Computed values

TaTi3V4Si4 in #107 | DFT (PBEsol) | calculated band gap E_g: 0.00 eV
Ti2VSi2 in #127, ε = +1% along [110], all other strain components zero | hybrid DFT (HSE06) | calculated band gap E_g: 0.00 eV
PtNiGe in #129 | DFT (PBEsol) | calculated band gap E_g: 0.00 eV
Ta3W3Ti2 in #71 | HSE12 | calculated band gap E_g: 0.00 eV
RbCaGaTe3 in #63 | r²SCAN+rVV10 | calculated band gap E_g: 0.91 eV
K2NaFeO3 in #64 | DFT (r2SCAN) | calculated band gap E_g: 2.36 eV
SrCaSe4 in #125 | hybrid DFT (HSE06) | calculated band gap E_g: 1.43 eV
La2PtO2 in #139 | hybrid DFT (HSE06) | calculated band gap E_g: 1.39 eV
BaLaCuS3 in #62 | hybrid DFT (HSE06) | calculated band gap E_g: 1.97 eV
TlCuF5 in #15 | hybrid DFT (HSE06) | calculated band gap E_g: 3.25 eV
MgTiCuIn in #99 | DFT (r2SCAN) | calculated band gap E_g: 0.00 eV
Mg3AgZn2 in P4/mmm | DFT (r2SCAN) | calculated band gap E_g: 0.00 eV
LaZnAs in #194 | HISS | calculated band gap E_g: 0.00 eV
NiPd2Te2 in #72 | DFT (r2SCAN) | calculated band gap E_g: 0.00 eV
AuCu2SiS4 in #121 | HSEsol+SOC | calculated band gap E_g: 0.00 eV
C3H5N3O8 in #36 | rVV10 | calculated band gap E_g: 3.44 eV
(11-20)-oriented TiNiAl2 surface in #156, 8.4 Å thick layer | hybrid DFT (HSE06) | calculated band gap E_g: 0.00 eV
Y2Co2RhGe in #12 | N12-SX | calculated band gap E_g: 0.00 eV
Ag4ZnIn2 in C2/m, (100) surface, 11.6 Å film | r²SCAN+D3(BJ)-ATM | calculated band gap E_g: 0.00 eV
Mg7HgO8 in Cmmm | PBEsol+U | calculated band gap E_g: 1.00 eV
WMoGe2, film, in (11-20) orientation,, ~10 Å thick, outermost Ge replaced by Si | hybrid DFT (HSE06) | calculated band gap E_g: 0.00 eV
Cu2GaBSe4 in I-4 | hybrid DFT (HSE06) | calculated band gap E_g: 2.11 eV
C16H10N2OS in #2 | hybrid DFT (HSE06) | calculated band gap E_g: 2.49 eV
NaLiCa2Cl6 in #146, superlattice period 2 + 2 | MN12-SX | calculated band gap E_g: 6.46 eV